Task: estimate the r²SCAN+U+rVV10 result for MnRhO₅Se [No. 51].
Answer: cell volume (16 atoms) 209.6 Å³

Task: estimate the OFR2 result for Zr3SeS2 [R32].
Answer: cell volume (hexagonal axes, 18 atoms) 329.6 Å³

Task: estimate the DFT-PBE result for TiGe₂N₄ [No. 160].
Answer: cell volume (hexagonal axes) 446.7 Å³ and number of atoms in the cell 42

Q: What does DFT-PBE give for cadmium mercury telluride (CdHgTe₂) [No. 160]?
A: The cell volume (hexagonal axes) is 438.9 Å³ and the number of formula units Z is 3.

Task: estimate the revPBE result for wurtzite gallium nitride.
Answer: cell volume (4 atoms) 48.45 Å³ and volume per atom 12.11 Å³

Task: estimate the DFT-r2SCAN result for Ni₃In₂Sn intermetallic [No. 187].
Answer: cell volume 102.0 Å³ and number of formula units Z 1

Q: What does DFT-r2SCAN give for Y₄P₃Se [No. 139]?
A: The cell volume is 369.4 Å³, the number of formula units Z is 2 and the volume per atom is 23.09 Å³.

Q: What does DFT-r2SCAN give for iridium antimonide (IrSb₂) [No. 225]?
A: The cell volume (Z = 4) is 269.1 Å³.

Task: estimate the DFT-PBEsol result for Heusler HfCu2Al [Fm-3m].
Answer: cell volume 230.8 Å³, number of atoms in the cell 16 and volume per atom 14.42 Å³

Q: What does r²SCAN+rVV10 give for hafnium niobium nitride (Hf₃NbN) [No. 221]?
A: The cell volume (Z = 1) is 86.94 Å³.

Task: estimate the PET-OMat-S (machine-learned potential) result for TiSi₂C₃ [No. 36].
Answer: cell volume (Z = 4) 271.4 Å³

Q: What does PET-OMat-S (machine-learned potential) give for V₂CO [No. 166]?
A: The cell volume (hexagonal axes, 12 atoms) is 119.5 Å³.

Q: What does PET-MAD-S 1.6 (machine-learned potential) give for ordered GaAs₀.₅Sb₀.₅ [No. 25]?
A: The cell volume is 309.2 Å³, the number of atoms in the cell is 12 and the volume per atom is 25.76 Å³.

Q: What does DFT-r2SCAN give for Cu₁₀MgO₂₆P₆ [No. 2]?
A: The cell volume is 493.2 Å³ and the number of atoms in the cell is 43.

Task: estimate the r²SCAN+U result for AlMnGeO₅ [No. 58].
Answer: cell volume (Z = 4) 389.4 Å³

Q: What does HSE06+D3 give for titanium tin oxide (TiSn₃O₈) [No. 71]?
A: The cell volume is 273.4 Å³ and the number of formula units Z is 2.